Simulation summary

Within r²SCAN+rVV10 shifted to the HSE06 gap, Tl3AgNp2S6 in C2/m is found to have a refractive index in the long-wavelength limit of 2.77, a clamped-ion dielectric permittivity ε(∞) of 7.69, a refractive index at a wavelength of 589 nm of 3.17, an optical anisotropy Δn in the long-wavelength limit of 0.019, a birefringence Δn at 589 nm of 0.102 and a threshold energy for direct absorption of 1 per micrometer of 1.96 eV.
BaIn2F8 in C2/m, #12 was studied in r²SCAN shifted to the HSE06 gap, where its refractive index in the long-wavelength limit equals 1.58, its clamped-ion dielectric permittivity ε(∞) equals 2.49, its refractive index at a wavelength of 589 nm equals 1.59, its optical anisotropy Δn in the long-wavelength limit equals 0.017, its birefringence Δn at 589 nm equals 0.018 and its constringence equals 78.
Within r²SCAN shifted to the HSE06 gap, VMo2S4 in C2/c is found to have a refractive index in the long-wavelength limit of 3.89, a clamped-ion dielectric permittivity ε(∞) of 15.1, a refractive index at a wavelength of 589 nm of 4.32, an optical anisotropy Δn in the long-wavelength limit of 0.603, a birefringence Δn at 589 nm of 0.551 and a threshold energy for direct absorption of 1 per micrometer of 1.21 eV.
Within r²SCAN+rVV10 shifted to the HSE06 gap, C5H9Br3O2 in P21/m, #11 is found to have a refractive index in the long-wavelength limit of 1.71, a clamped-ion dielectric permittivity ε(∞) of 2.94, a refractive index at a wavelength of 589 nm of 1.74, an optical anisotropy Δn in the long-wavelength limit of 0.142, a birefringence Δn at 589 nm of 0.155 and a constringence of 41.
Within r²SCAN shifted to the HSE06 gap, BaCa6V4O17 in R-3m is found to have a refractive index in the long-wavelength limit of 1.93, a clamped-ion dielectric permittivity ε(∞) of 3.74, a refractive index at a wavelength of 589 nm of 1.98, an optical anisotropy Δn in the long-wavelength limit of 0.046, a birefringence Δn at 589 nm of 0.055 and a constringence of 27.
LaNI in C2/m was studied in r²SCAN+rVV10 shifted to the HSE06 gap, where its refractive index in the long-wavelength limit equals 2.52, its clamped-ion dielectric permittivity ε(∞) equals 6.33, its refractive index at a wavelength of 589 nm equals 2.75, its optical anisotropy Δn in the long-wavelength limit equals 0.224, its birefringence Δn at 589 nm equals 0.378 and its threshold energy for direct absorption of 1 per micrometer equals 1.76 eV.
Gd3CI3 in P21/m, #11 was studied in r²SCAN+rVV10 shifted to the HSE06 gap, where its refractive index in the long-wavelength limit equals 5.84, its clamped-ion dielectric permittivity ε(∞) equals 34.1, its refractive index at a wavelength of 589 nm equals 2.25, its optical anisotropy Δn in the long-wavelength limit equals 5.616, its birefringence Δn at 589 nm equals 1.220 and its threshold energy for direct absorption of 1 per micrometer equals 0.26 eV.
C11H8CdClN3S in P-1, #2 was studied in r²SCAN+rVV10 shifted to the HSE06 gap, where its refractive index in the long-wavelength limit equals 1.88, its clamped-ion dielectric permittivity ε(∞) equals 3.52, its refractive index at a wavelength of 589 nm equals 1.94, its optical anisotropy Δn in the long-wavelength limit equals 0.374, its birefringence Δn at 589 nm equals 0.444 and its constringence equals 17.